- Rh$_{2}$CuAl$_{3}$ (P4/mmm, no. 123): PET-OMat-S (machine-learned potential) unit cell volume (6 atoms) 80.81 Å³, volume per atom 13.47 Å³
- Ni$_{7}$Ge$_{2}$Si$_{2}$ (P3m1, no. 156): PET-OMat-S (machine-learned potential) unit cell volume 132.2 Å³, number of formula units Z 1